| crystal | space group | case | measured | theory | ΔH_f [eV per atom] |
|---|---|---|---|---|---|
| ThP | P63/mmc | no spin | ThP (Fm-3m): formation enthalpy -361.3 kJ/mol, or -1.872 eV/atom (298 K, relative to white phosphorus) | r2SCAN meta-GGA | -1.48 |
| ikunolite (Bi4S3) | R-3m | - | - | optB86b-vdW | -0.27 |
| WMn8Ru3 | P3m1 | - | - | r2SCAN meta-GGA | 0.09 |
| Ca2MnI6 | R-3 | - | - | rVV10 | -1.56 |
| Ca9Sn3N2 | P-3m1 | - | - | r2SCAN meta-GGA | -0.92 |
| B4O3N2 | Fmm2 | - | - | r²SCAN+rVV10 | -1.96 |
| Sn4S7Te | R3m | - | - | r²SCAN+SOC | -0.44 |
| BaSr3Si2 | Pmn21 | - | - | SCAN | -0.42 |
| Tl3Mg2SbS6 | C2/m | - | - | r2SCAN meta-GGA | -0.79 |
| CdSn0.9Si0.1As2 | I-42d | random solid solution | - | r²SCAN+rVV10 | -0.18 |
| Li2BeGeO4 | I-4 | - | - | r2SCAN meta-GGA | -2.35 |
| K3AcSb2O6 | P-3m1 | - | - | r2SCAN meta-GGA | -2.12 |
| Au3Ga2 | P-3m1 | - | - | PET-MAD-S 1.6 (machine-learned potential) | -0.14 |
| AgBO2 | Cc | - | - | r2SCAN meta-GGA | -1.62 |
| Na2H4TeO6 | C2/c | - | - | r²SCAN+rVV10 | -1.39 |
| CsKNaUCl6 | F-43m | - | - | PET-OMat-S+D3(BJ) (machine-learned potential) | -2.07 |